Computed values

compound & space group & system & functional & remark & result \\
\hline
ZrMo2Se8 & P-3m1 & - & HSE03+SOC & - & conduction-band effective mass 0.67 m_e \\
Be2Te7Cl6 & Pnnm & S on Cl's site, site 8h at 0.14 0.15 0.15 & HSE & further charges may be stable & (-/+) charge transition level above the VBM 0.49 eV; (-/+) charge transition level below the CBM 1.31 eV \\
(211)-oriented cubic ErGa3 surface & Pm-3m, #221 & - & r²SCAN & - & surface energy per unit area 0.81 J/m^2 \\
double perovskite Cs2NaInF6 & - & hole transport & r2SCAN+SOC & The holes are so heavy that they may hop rather than move in bands, which the calculation assumes & Seebeck coefficient α for a doping density of 1e+18/cm³ at 300 K 832 uV/K; Seebeck coefficient α for a doping density of 1e+19/cm³ at 300 K 634 uV/K; Seebeck coefficient α for a doping density of 1e+20/cm³ at 300 K 435 uV/K; Seebeck coefficient α for a doping density of 1e+21/cm³ at 300 K 238 uV/K \\